r2SCAN run on La4GaGe3 in Pmm2 finished: log moment slope with log volume = -0.05, hydrostatic bulk modulus = 63.8 GPa
r2SCAN run on Fe6AlGe in P4/mmm finished: shear modulus = 66.8 GPa, Young's modulus = 176 GPa, Poisson ratio = 0.32, density = 7.44 g/cm³, hydrostatic bulk modulus = 163 GPa, universal anisotropy index = 3.1
r2SCAN run on α-LuAlB₄ finished: interband ε2 (0.5 eV) = 79, interband ε2 (0.75 eV) = 45, interband ε2 (1 eV) = 25, interband ε2 (1.25 eV) = 18, interband ε2 (1.5 eV) = 14, interband ε2 (2 eV) = 9.6
r2SCAN + spin-orbit coupling run on orthorhombic BaSn in Cmcm (remark: The undoped crystal's own electrons and holes change the coefficient by 10 μV/K or more up to 10²⁰ per cm³ at 300 K, up to 10²⁰ at 600 K and up to 10²¹ at 900 K, and the second set's often at heavier doping and lower temperature too. Those values, of which some even have their sign reversed, hang on the overlap, and on giving electrons and holes the same relaxation time. r2SCAN can close a real gap. HSE06 gives these bands no gap) finished: undoped conductivity over relaxation time (300 K) = 54 ×10¹⁸ per Ω m s, undoped conductivity over relaxation time (600 K) = 57 ×10¹⁸ per Ω m s, undoped conductivity over relaxation time (900 K) = 60 ×10¹⁸ per Ω m s
r2SCAN + spin-orbit coupling run on AgCrS2 in R-3m finished: magnetic anisotropy constant = -0.34 MJ/m³, magnetic anisotropy energy = -0.17 meV per magnetic atom
r2SCAN+rVV10 run on orthorhombic CsIn₂Cl₃ in Pmc2₁ finished: electrons per atom (filled shells, Cs 5p) = 6.0, band centre from the valence band top (filled shells, Cs 5p) = -8.20 eV, electrons per atom (filled shells, In 5s) = 1.7, band centre from the valence band top (filled shells, In 5s) = -3.01 eV, electrons per atom (filled shells, In 5p) = 1.0, electrons per atom (filled shells, Cl 3p) = 5.5
r2SCAN+rVV10 run on triclinic C₁₄H₂₀MnN₂O₁₀ in P-1 finished: elastic constant (C11) = 34.6 GPa, elastic constant (C12) = 12.6 GPa, elastic constant (C13) = 12.5 GPa, elastic constant (C22) = 20.5 GPa, elastic constant (C23) = 22.9 GPa, elastic constant (C33) = 83.7 GPa
r2SCAN and r2SCAN+rVV10 run on AgScTe2 in R3m (remark: signs depend on the cell's orientation) finished: Pockels coefficient (r33) = 1.27 pm/V, Pockels coefficient (r22) = -0.85 pm/V, Pockels coefficient (r13) = -0.09 pm/V, Pockels coefficient (r51) = 0.07 pm/V
r2SCAN run on glassy Al₀.₈₄La₀.₀₈Si₀.₀₈O₁.₅₄ (remark: a learned potential made the glass) finished: static dielectric constant = 9.553
r2SCAN+rVV10 run on K4U3ZrSe8 in R-3m finished: states at Fermi level with spin-orbit coupling = 0.35 per eV per atom
PET-OMat-S (machine-learned potential) run on SrCa2Mg6Sb6 in P-31m finished: shear modulus (Hill average) = 24.65 GPa, Young's modulus (Hill average) = 61.23 GPa, highest zone-centre vibration of the computed cell = 245.8 cm⁻¹, energy of mixing from CaMg2Sb2 and SrMg2Sb2 in the P-3m1 structure = 3.322 meV/atom, Poisson's ratio (Hill average) = 0.242, longitudinal speed of sound in a polycrystal = 4.301 km/s
r2SCAN run on monoclinic SrCu₂GeS₄ in C2, at 300 K finished: lattice thermal conductivity (a) = 0.79 W/(m K), lattice thermal conductivity (b) = 1.2 W/(m K), lattice thermal conductivity (c) = 0.68 W/(m K)
r2SCAN run on orthorhombic Hf₃InC in Cmcm finished: electrons per atom (filled shells, C 2p) = 3.3, band centre from the Fermi level (filled shells, C 2p) = -3.62 eV
r2SCAN run on interface between crystalline BeNi and a-Al₂O₃ (remark: a learned potential made the glass) finished: work function of the parted electrode = 4.597 eV, unrelaxed work of separation = 2.061 J/m²
r2SCAN+rVV10+SOC run on tetragonal IrPtGe₄ in I4₁/amd finished: density of states within about 0.4 eV of the Fermi level = 0.252 states/eV per atom
r2SCAN+rVV10 shifted to the HSE06 gap run on monoclinic AgCu(NH₃)₄(SCN)₃ in C2/m finished: onset of direct absorption at 1 per μm = 3.62 eV, theoretical onset above band gap = 0.05 eV, onset of direct absorption at 10 per μm = 5.86 eV, direct absorption at 589 nm = 0.00 per μm, efficiency of an ideal solar cell 0.5 μm thick by direct absorption = 0.4 %
r2SCAN+U run on Ba3FeGe5O14 in C2 finished: nearest neighbours (Ge–O) = 1.70 Å, nearest neighbours (Fe–O) = 2.14 Å, nearest neighbours (Ba–O) = 2.58 Å
HSE06+D3 run on monoclinic Tl₄ThSe₄ in C2/m finished: theoretical band gap = 1.62 eV
r2SCAN+rVV10 run on tetragonal CeGdO₂Br₂ in P4mm finished: effective density of valence states at 300 K = 1.7e+21 per cm³
HSE06 run on monoclinic Li₅US₅ in C2/m finished: theoretical band gap = 2.60 eV
r2SCAN run on Ca3Ni2Zn9 in Immm finished: colour CIELAB (L*) = 84, colour CIELAB (a*) = -1, colour CIELAB (b*) = 3, colour CIELAB (C*) = 3
r2SCAN run on BaSnF6 in R-3m, -2% uniaxial strain along [11-20] finished: energy relative to the unstrained cell = 1.449 meV/atom, uniaxial stress, positive in tension = -1.549 GPa
r2SCAN run on Sc4Au2In5 in P2/m finished: reflectance (450 nm) = 48 %, reflectance (550 nm) = 52 %, reflectance (633 nm) = 56 %, reflectance (650 nm) = 56 %
r2SCAN run on La2Pt2Ge in Immm finished: electrons per atom (filled shells, Ge 4s) = 1.4, band centre from the Fermi level (filled shells, Ge 4s) = -8.64 eV, electrons per atom (filled shells, Ge 4p) = 2.9, band centre from the Fermi level (filled shells, Ge 4p) = -2.69 eV